DFT results

Crystal & Space group & Theory & Result \\
\hline
K4BeAs2 & R-3m & r²SCAN+rVV10 & highest phonon frequency 810 cm-1; highest longitudinal phonon frequency at gamma 810 cm-1; mean phonon frequency 156 cm-1; Debye temperature of the mean phonon frequency 298 K; widest phonon gap 462 cm-1; zero point energy 28.9 meV/atom \\
BiInSeS$_2$ & No. 11 & r²SCAN+rVV10 & highest phonon frequency 301 cm-1 \\